| Crystal | Space group | Theory | Largest instantaneous local moment along one axis by DMFT [μB] | Paramagnet's largest lasting local moment along one axis by DMFT [μB] | Gap of the paramagnet by DMFT [eV] |
|---|---|---|---|---|---|
| monoclinic Mg2Mn3O8 | No. 12 | PBEsol+DMFT at 600 K, paramagnetic | 3.16 | 2.96 | 2.19 |